Computed values

Calculations on Li2Ni(CO3)2 in P21/c with r2SCAN+U yield an E_hull of 55 meV atom⁻¹ and a ρ of 2.91 g cm⁻³.
With DFT (r2SCAN), we obtain for K2U3O8(SeO3)2 in P-1 a heat of formation of -2.51 eV per atom.
With r2SCAN+rVV10 with HSE06 band edges, we obtain for P63/mmc WS2(0001) on P-3m1 Ag2BaS2(0001) a band offset VBM(film) − VBM(substrate) of -0.29 eV and a band offset CBM(film) − CBM(substrate) of -0.77 eV.
With r2SCAN+U+rVV10, we obtain for Cs3MnI5 in I4/mcm a single-axis rms displacement u_rms (Cs, 0 K) of 0.054 Å, a single-axis rms displacement u_rms (Mn, 0 K) of 0.055 Å and a single-axis rms displacement u_rms (I, 0 K) of 0.055 Å.